Calculated properties

compound	space group	case	functional	remark	result	observed
vaterite-type YBO3	C2/c	-	r2SCAN meta-GGA	-	shear modulus 102 GPa; Young's modulus 257 GPa	-
TiNi2Si2	I4/mmm	-	r2SCAN meta-GGA	-	lowest optical phonon at the zone centre (negative if imaginary) 168.4 cm⁻¹	-
Er2(C2O4)(HPO3)2·4H2O	P-1	-	r2SCAN meta-GGA	-	rms displacement at 298 K (C, a) 0.116 Å; rms displacement at 298 K (C, b) 0.097 Å; rms displacement at 298 K (C, c) 0.100 Å; rms displacement at 298 K (P, a) 0.071 Å; rms displacement at 298 K (P, b) 0.079 Å; rms displacement at 298 K (P, c) 0.099 Å	-
La3Pd4Si2	C2/m	-	r2SCAN meta-GGA	-	mean Bader basin volume (La) 22.4 Å³; mean Bader basin volume (Pd) 23.6 Å³; mean Bader basin volume (Si) 18.2 Å³	-
tetragonal Sc$_{2}$AgGe$_{2}$	P4/mbm, #127	-	r2SCAN meta-GGA	-	reflectance (450 nm) 46 %; reflectance (550 nm) 46 %; reflectance (633 nm) 46 %; reflectance (650 nm) 46 %	-
monoclinic Li$_{3}$Ba$_{2}$NbN$_{4}$	C2/c, #15	mobile holes (h⁺)	r²SCAN+SOC	-	Seebeck coefficient at 300 K (doping 1e+18 per cm³) 733 μV/K; Seebeck coefficient at 300 K (doping 1e+19 per cm³) 534 μV/K; Seebeck coefficient at 300 K (doping 1e+20 per cm³) 338 μV/K; Seebeck coefficient at 300 K (doping 1e+21 per cm³) 158 μV/K	-
LaNiIrO6	P312	O 1s core level, reference: IrO2, in space group 136	r2SCAN meta-GGA	-	binding energy from the valence band top 528.36 eV; binding energy shift -1.64 eV; initial state part of the shift -1.82 eV; screening part of the shift 0.18 eV	-
YBiO2I2	-	sheet	r²SCAN+D3(BJ)	-	calculated widest gap near the Fermi level 2.314 eV; calculated gap between filled and empty levels 2.314 eV	-
hexagonal KMgP$_{3}$O$_{9}$	P$\bar{6}$c2, #188	$\mathrm{O_{i}}$ center	r²SCAN with HSE06 band edges	further charges may be stable	transition level above valence band (-1/-2) 3.77 eV; transition level below conduction band (-1/-2) 3.24 eV	-
tetragonal VCo$_{3}$Al$_{2}$	P4/mmm, #123	-	HISS	-	density of states within about 0.2 eV of the Fermi level 0.333 states/eV per atom; spin polarisation near the Fermi level -23.00 %; largest spin moment on one atom 1.679 μB	-
RbNaMgO2	C2/c	-	B3LYP	-	volume 16 Å³ per atom	-
AuBe5-type HfNi$_{5}$	-	-	r2SCAN meta-GGA	-	colour CIELAB (L*) 83; colour CIELAB (a*) 0.00; colour CIELAB (b*) 8; colour CIELAB (C*) 8	-
orthorhombic Sr$_{3}$In$_{2}$Ga$_{3}$	Cmcm, #63	-	r2SCAN meta-GGA	-	absorption of a small sphere in water (400 to 700 nm) 13 μm²/μm³; absorption of a small sphere in water (700 to 1350 nm) 4.2 μm²/μm³	-
triclinic C$_{25}$H$_{20}$N$_{2}$O$_{8}$	P1, #1	-	r²SCAN+rVV10 shifted to the HSE06 gap	-	calculated onset above band gap 0.40 eV; onset of direct absorption at 10 per μm 3.91 eV; direct absorption at 589 nm 0.00 per μm; efficiency of an ideal solar cell 0.5 μm thick by direct absorption 3.0 %	-
wurtzite ZnSe	P63mc	+1% uniaxial strain along [1-100]	r2SCAN meta-GGA	-	lattice constant a 4.024 Å; lattice constant c 6.561 Å; density 5.247 g/cm³; mean distance to the nearest neighbour 2.455 Å; shortest distance from Se to its first shell of neighbours 2.455 Å; longest distance from Se to its first shell of neighbours 2.461 Å	unstrained ZnSe (wurtzite, P63mc): a = 4 Å (metastable phase), density 5.26 g/cm³ (300 K)
RbGeSbBr6	P312	+1% uniaxial strain along [0001]	r2SCAN meta-GGA	-	lowest optical phonon at the zone centre (negative if imaginary) -62.11 cm⁻¹; mean electronic relative permittivity 3.778; long-wavelength refractive index (mean over directions) 1.944; birefringence (extraordinary less ordinary index) -0.303	-